When Sc2IrZn [#225] is calculated with r2SCAN, the magnetic moment per formula unit is 0.00 μB. We ran r2SCAN+U on Na3Mn2SbO6 [#12] and found that its magnetic moment per formula unit is 0.00 μB. We ran LAK on Ni4FeRu3 [#166] (remark: another spin order may be lower) and found that its magnetic moment per formula unit is 8.63 μB. When TmLi2In [#225] is calculated with PBE+U (remark: doubtful: the cell isn't fully relaxed; another spin order may be lower), the magnetic moment per formula unit is 1.51 μB. We ran HSE06+D3 on stannite-type CuZn2InS4 and found that its magnetic moment per formula unit is 0.00 μB. We ran HSE06+D3 on Sr(OH)Cl [#186] and found that its magnetic moment per formula unit is 0.00 μB. When GdSnO [#129] is calculated with PBEsol+SOC (remark: other calculations of this phase find no net moment), the magnetic moment per formula unit is 6.93 μB. We ran r2SCAN+rVV10 on Ba2SrCl6 [#189] and found that its magnetic moment per formula unit is 0.00 μB.